* CaGeSi (R3̄m): r2SCAN Ca-site Vzz 0.01 ×10²¹ V/m², Ge-site Vzz -7.70 ×10²¹ V/m², Ge-site field-gradient asymmetry parameter 0.00, abs(CQ) for Ge 36.5 MHz, highest nuclear quadrupole resonance frequency of germanium 6.08 MHz, Si-site Vzz -2.30 ×10²¹ V/m²
* nickel zinc boride Ni₂₀Zn₃B₆ (Fm3̄m): r2SCAN (remark: metallic, and in good metals electrons carry most of the heat) ratio of bulk modulus to shear modulus 2.57, speed of longitudinal sound waves 6.45 km s⁻¹, transverse acoustic velocity 3.26 km s⁻¹, vm 3.66 km s⁻¹, Debye temperature TD 511 K, κL,min 1.6 W/(m K)
* VFe₂Pt₈ intermetallic (C2/m): r2SCAN + SOC MCA constant 3.29 MJ/m³, MCA energy 1.1 meV per magnetic atom, magnetic hardness parameter √(K/(μ₀M_s²)) 4.26, upper bound on (BH)_max 45 kJ/m³, μ₀M_spin 0.48 T
* CrSnF5 (Immm): r2SCAN + SOC MCA constant 0.026 MJ/m³, MCA energy 0.018 meV per magnetic atom
* SnGe₂As₃ (C2/m): r2SCAN+rVV10 phonon band center 164 1/cm, θD (from mean phonon frequency) 315 K, width of the widest forbidden frequency range between phonon bands 12 1/cm, E_ZPE 30.6 meV/atom, specific heat capacity at constant volume cV (T = 298 K) 0.288 J g⁻¹ K⁻¹
* telluronevskite (Bi₃TeSe₂): r2SCAN+rVV10 bulk modulus 36 GPa
* Mo2TeS3 (P3m1): r2SCAN+rVV10 average Bader charge of Mo 1.15 e, average Bader charge of Te -0.25 e, average Bader charge of S -0.68 e
* SrHg2O2Cl2 (P21/c), N on O's site, site 4e at 0.33 0.08 1.0: r2SCAN with HSE06 band edges number of unpaired electrons in the +2 charge state 1, number of unpaired electrons in the +1 charge state 0.00, number of unpaired electrons in the 0 charge state 1, number of unpaired electrons in the -1 charge state 0.00
* TiCuZnSn (Pmmm): r2SCAN elastic constant C11 197 GPa, elastic constant C12 89.6 GPa, elastic constant C13 75.5 GPa, elastic constant C22 204 GPa, elastic constant C23 76.2 GPa, elastic constant C33 177 GPa
* SrIr₄Bi₁₂ intermetallic (Im3̄): r2SCAN+rVV10 Sr-site Vzz 0.00 ×10²¹ V/m², Bi-site Vzz -29.9 ×10²¹ V/m², Bi-site field-gradient asymmetry parameter 0.33, abs(CQ) for Bi 305 MHz, highest nuclear quadrupole resonance frequency of bismuth 50.3 MHz
* RbLuSe₂O₈ (P3̄): r2SCAN shifted to the HSE06 gap long-wavelength limit of the optical refractive index n∞ 1.63, electronic part of the relative permittivity (εel) 2.67, real part of the complex refractive index at 589 nm 1.65, birefringence Δn at long wavelengths 0.020, refractive-index anisotropy at 589 nm 0.020, constringence 55
* anosovite-type Ta₃N₅, N-site O, 8f site at (0, 0.05, 0.12), in equilibrium with the host's decomposition products: r2SCAN with HSE06 band edges (remark: further charges may be stable) formation energy E_f of the defect with charge +1 for a Fermi level at the top of the valence band -1.88 eV, formation energy E_f of the defect with charge 0 for a Fermi level at the top of the valence band 0.35 eV
* HfMn₄Pt₁₅ intermetallic (P4/mmm): r2SCAN + SOC MCA constant -0.46 MJ/m³, MCA energy -0.22 meV per magnetic atom, μ₀M_spin 0.72 T
* magnesium nickel arsenide Mg₆Ni₁₆As₇ (Fm3̄m): r2SCAN Im(ε) at 633 nm 16
* Cd₃Mg₃S₄Te₂ (P3m1), same cell size and shape as Mg₃Zn₃S₄Te₂: r2SCAN average nearest-neighbor distance 2.447 angstrom, mean distance d_avg of the 4 nearest atoms from the Cd site 2.493 angstrom
* Ta6Te3S (Amm2), -3% uniaxial strain along [010]: r2SCAN+D3(BJ) electronic DOS in a window of about ±0.2 eV centered on the Fermi energy 0.564 states/eV per atom, longitudinal stress in uniaxial tension (+) or compression (−) -6.725 GPa
* TiMn₂ intermetallic (P6₃/mmc), (101̄1)-oriented surface, top layer Ti, then 2 Mn: r2SCAN work function 3.93 eV
* scandium tungsten oxide Sc₆WO₁₂ (R3̄), temperature: 300: r2SCAN lattice contribution to the c-axis thermal conductivity at 300 K from Boltzmann transport theory at the r2SCAN level 7.37 W/(m K)
* RhSr₂SbO₆ (P2₁/c), (010)-oriented surface, top layer 2 O, then Sr: r2SCAN filled surface-state level above Ev 0.26 eV, offset of the empty surface band minimum below the bulk CBM 0.25 eV, mean tensile surface stress (τ11 + τ22)/2 0.3 N/m
* thallium manganese iron chloride Tl₂MnFeCl₆ (C2/m): r2SCAN+U+rVV10 shifted to the HSE06 gap long-wavelength limit of the optical refractive index n∞ 2.00, electronic part of the relative permittivity (εel) 3.99, real part of the complex refractive index at 589 nm 2.05, birefringence Δn at long wavelengths 0.019, refractive-index anisotropy at 589 nm 0.023, constringence 27
* cesium rubidium silver arsenide CsRb₃Ag₂As₂ (Pm): r2SCAN+rVV10 energy above hull (E_hull) 5 meV/atom, crystal binding energy relative to isolated atoms 2.43 eV/atom, calculated density 4.75 g/cm3
* CdBeSi₂As₄ (I4̄): r2SCAN energy separation ΔE to the next valence band 0.00 eV
* magnesium scandium chromium selenide Mg₂ScCr₃Se₈ (R3̄m): r2SCAN rms displacement of Se along c at 298 K 0.094 angstrom, rms displacement of Se perpendicular to c at 298 K 0.092 angstrom
* K4CoIr3S8 (R-3m): r2SCAN in-plane electron effective mass m*ab 0.72 m_0, electron effective mass along c 1.4 m_0